Simulation summary

[rVV10] WNb [Pm3̄m]: D(E) averaged from about 0.2 eV below to about 0.2 eV above EF = 0.668 states/eV per atom, Fermi-surface average of vF = 7.290 10⁵ m/s
[PET-OMat-S+D3(BJ) (machine-learned potential)] InP (indium(III) phosphide), -1% [111] uniaxial strain: lowest zone-center optical phonon frequency (negative if imaginary) = 298.0 cm⁻¹